Computed values

Task: estimate the r²SCAN result for TbSF in P4/nmm.
Answer: hole mass (in the ab plane) 0.45 m_e and hole mass (along c) 7.6 m_e

Task: estimate the r²SCAN result for K2SnO3 (potassium tin oxide) in Pnma, no. 62 (T/K = 300).
Answer: median speed (heat carriers along the best direction) 2.4 km/s and median lifetime (heat carriers along the best direction) 0.78 ps

Q: What does r²SCAN give for the La-Ir-Al compound LaIrAl3 in I4mm, no. 107?
A: The plasma frequency is 4.63 eV, the rms Fermi velocity is 5.49 ×10⁵ m/s, the resistivity times mean free path is 13.1 ×10⁻¹⁶ Ω m², the lowest plasma frequency is 3.55 eV, the highest plasma frequency is 5.08 eV and the resistivity times mean free path along best axis is 10.7 ×10⁻¹⁶ Ω m².

Task: estimate the r²SCAN result for the V-Ru-Rh compound V4Ru4Rh5 in I4/m, no. 87.
Answer: electrons per atom (filled shells, V 3d) 3.8, band centre from the Fermi level (filled shells, V 3d) -2.32 eV, electrons per atom (filled shells, Ru 4d) 7.2, band centre from the Fermi level (filled shells, Ru 4d) -2.99 eV, electrons per atom (filled shells, Rh 4d) 8.2 and band centre from the Fermi level (filled shells, Rh 4d) -3.35 eV

Task: estimate the r²SCAN result for Ba2Au6Ge (barium gold germanide) in P-3m1, no. 164.
Answer: quadrupole coupling size (Ge) 15.9 MHz and highest NQR line (Ge) 2.65 MHz

Task: estimate the r2SCAN+rVV10 with HSE06 band edges result for sulfur on the bismuth site in tetradymite (Bi2Te2S) (optimal growth conditions for forming the defect) (remark: further charges may be stable).
Answer: formation energy with Fermi level at valence band top (charge 0) 1.65 eV and formation energy with Fermi level at valence band top (charge -1) 2.06 eV

Q: What does r²SCAN give for the Ca-Ag-Sn compound Ca2Ag2Sn in P4/mbm, no. 127?
A: The field gradient Vzz (Ca) is 1.24 ×10²¹ V/m², the field gradient's asymmetry (Ca) is 0.55, the quadrupole coupling size (Ca) is 1.23 MHz, the highest NQR line (Ca) is 0.254 MHz, the field gradient Vzz (Ag) is 9.63 ×10²¹ V/m² and the field gradient's asymmetry (Ag) is 0.06.

Task: estimate the r²SCAN result for scheelite-type ZrGeO4.
Answer: shear modulus 98 GPa and Young's modulus 256 GPa